Calculated properties

r²SCAN gives hafnium oxide (Pmn21) a conventional cell volume of 66.87 Å³, a number of atoms in the cell of 6 and a volume per atom of 11.14 Å³.

HSE06 gives SrAg2SiS4 (I222) a conventional cell volume of 354.9 Å³, a number of atoms in the cell of 16 and a volume per atom of 22.18 Å³.

r2SCAN+rVV10 gives Ba8SiAs4Te4 (F-43m) a conventional cell volume (68 atoms) of 2606 Å³.

r²SCAN gives monoclinic copper germanium sulfide a conventional cell volume of 438.6 Å³ and a number of atoms in the cell of 24.

PBEsol predicts that Ta4WC5 (C2/m) has a conventional cell volume of 215.9 Å³, a number of atoms in the cell of 20 and a volume per atom of 10.79 Å³.

r2SCAN-L gives YWO4 (Cmmm) a conventional cell volume of 156.8 Å³ and a number of atoms in the cell of 12.

PBEsol gives La2AlTe (Cmcm) a conventional cell volume of 496.2 Å³ and a number of atoms in the cell of 16.

PET-OMat-S (machine-learned potential) gives CuZn2AlSe4 (I-42m) a conventional cell volume (Z = 2) of 366.1 Å³ and a volume per atom of 22.88 Å³.